Simulation summary

When YMnO3 (space group P63cm) is calculated with PBE+U, the total spin moment is 4.0 μB/formula unit.

We ran r2SCAN+U on Cu7Cr8SnO32 (space group P-1) and found that its total spin moment is 5.00 μB/formula unit.

When LiAuAl2Te4 (space group I-4) is calculated with r2SCAN, the total spin moment is 0.00 μB/formula unit.

We ran r2SCAN+rVV10 on Cu5Se3 (space group I4/mmm) and found that its total spin moment is 0.00 μB/formula unit.